DFT results

Mn2Ni3Pt2 (C2/m) / r2SCAN meta-GGA (remark: metallic, and in good metals electrons carry most of the heat) / bulk modulus divided by modulus of rigidity: 2.26 / v_l: 4.79 km/s / transverse elastic wave velocity v_t: 2.53 km/s / average sound velocity: 2.83 km/s / Debye temp.: 359 K / κ_min: 1.0 W/m·K
BaAgIn2Ga (I4mm) / r2SCAN meta-GGA / main component V_zz of the EFG tensor at Ba: 4.92 ×10²¹ V/m² / EFG asymmetry parameter η at the Ba site: 0.00 / absolute value of eQV_zz/h at the barium nucleus: 28.1 MHz / max. NQR freq. (Ba): 14.0 MHz / main component V_zz of the EFG tensor at Ag: -4.10 ×10²¹ V/m² / EFG asymmetry parameter η at the Ag site: 0.00